Simulation summary

Formula  Space group  Case  Functional  Remark  Result
orthorhombic Li$_2$HgGeS$_2$Te$_2$  Fmm2  -  WC  -  lowest zone-center optical phonon frequency (negative if imaginary) 11.04 cm^-1
ZrPtSn  F-43m  -  r²SCAN  -  Sn 5p orbital occupancy per atom 3.0; occupied Sn 5p band centre relative to the VBM -2.63 eV
trigonal TlNpSnCl$_6$  P-31c  -  r2SCAN+U  -  volume magnetization μ$_{0M}$ 0.15 T
rhombohedral Ba$_2$Mg$_3$Al  R-3m  -  r²SCAN  -  width of the hyperbolic region 0.00 eV; average interband ε₂ between 800 and 2500 nm 41
triclinic Pt$_4$Zn$_7$Ga  P-1  -  r²SCAN  -  Pt–Ga nearest-neighbor distance 2.44 Å; Zn–Ga nearest-neighbor distance 2.47 Å; Pt–Zn nearest-neighbor distance 2.50 Å; Zn–Zn nearest-neighbor distance 2.53 Å
Sr5Si2N6  C2/c  -  r2SCAN shifted to the HSE06 gap  -  theoretical excess of the optical onset over the energy gap 0.82 eV; direct absorption edge (α = 10 μm⁻¹) 3.66 eV; α$_{dir}$(589 nm) 0.00 per μm; ideal solar cell efficiency η (thickness L = 0.5 μm, direct absorption) 2.3 %
Sc4Ir7Ge6  Im-3m  (110) surface  r²SCAN  -  surface energy per unit area 1.97 J/m²
B2 PdAl  Pm-3m  -  r2SCAN+DMFT at 600 K with a fixed double counting  -  percentage of magnetic-ion-derived states at the poorer edge of the DMFT gap E$_g$, reported as 0 if E$_g$ is zero or set by a wide band 0.00 %
tetragonal LaMn$_2$Si$_2$C  P4/mmm  -  r²SCAN  -  elastic constant C$_{11}$ 233 GPa; elastic constant C$_{12}$ 55.9 GPa; elastic constant C$_{13}$ 49.6 GPa; elastic constant C$_{33}$ 231 GPa; elastic constant C$_{44}$ 91.0 GPa; elastic constant C$_{66}$ 86.2 GPa
Ba3NiO4  R-3  neutral Ba vacancy, Ba-rich  r2SCAN+U  -  change in net magnetisation 2 μB
tetragonal ScZr$_2$NbFe$_8$  P-4m2  double counting: fixed, bands: pbesol, kelvin: 600  PBEsol+DMFT at 600 K with a fixed double counting  -  percentage of magnetic-ion-derived states at the poorer edge of the DMFT gap E$_g$, reported as 0 if E$_g$ is zero or set by a wide band 0.00 %
lenaite (silver iron disulfide)  -  -  r²SCAN  -  ab-plane hole mass 0.96 m_0; m$_h$* (∥ c) 1.5 m_0
tetragonal CuAl$_2$(211) on a monoclinic LaTaO$_4$(011) substrate  -  -  r2SCAN+rVV10  -  shortest distance across the interface 1.78 Å; interfacial dipole shift 0.59 eV
tetragonal AgCd$_2$AlO$_4$  I-42m  Cd-on-Ag antisite defect (Cd$_{Ag}$), chemical potentials set by the host's decomposition products  r2SCAN with HSE06 band edges  further charges may be stable; Its formation energy is below zero at every Fermi level, so either the crystal takes up this defect in bulk, or a competing phase that would limit it isn't listed  formation energy (charge +1, Fermi level at VBM) -1.48 eV
orthorhombic Ga$_2$CrNpO$_8$  Cmmm  -  r²SCAN  -  Cr–O nearest-neighbor distance 1.88 Å; Ga–O nearest-neighbor distance 1.96 Å; Np–O nearest-neighbor distance 2.02 Å
Sr2Au3In2  Cmcm  -  r²SCAN  -  theoretical band gap 0.00 eV
monoclinic SmZrF$_7$  P2$_1$/c  -  r²SCAN  -  gravimetric heat capacity at constant volume (298 K) 0.513 J/g·K
orthorhombic LaRh$_2$Pd$_3$  Cmmm  -  r²SCAN  -  heat of formation -0.46 eV/atom
trigonal Fe$_2$Ga$_3$  P-3m1  -  r²SCAN  -  compression modulus 108 GPa
triclinic KBr$_4$  P-1  -  HSE  -  theoretical band gap 2.69 eV
trigonal HfZr$_2$Fe$_5$Co  P-3m1  -  r²SCAN  -  average volume per atom 14.7 Å³/atom
hexagonal Ta$_3$AlC$_2$(0001)/cubic GaP(110) stack  -  -  r2SCAN+rVV10 with HSE06 band edges  this method failed a lab check: a barrier's change between two metals on one substrate  electron barrier height 0.828 eV; hole barrier height 1.38 eV
hexagonal TaNbVN$_3$  P-6  -  SevenNet-0 (machine-learned potential)  -  lowest zone-center optical phonon frequency (negative if imaginary) 77.28 cm^-1
cubic scandium sesquioxide  Ia-3  Mg–Mg defect pair (Mg$_{Sc}$–Mg$_{Sc}$)  HSE  the host may rearrange around Mg_Sc–Mg_Sc(+1); the host may rearrange around Mg_Sc(+1)  complex binding energy for (Mg$_{Sc}$-Mg$_{Sc}$)$^{•}$ formed from Mg$_{Sc}^{×}$ + Mg$_{Sc}^{•}$ (positive if bound) 1.15 eV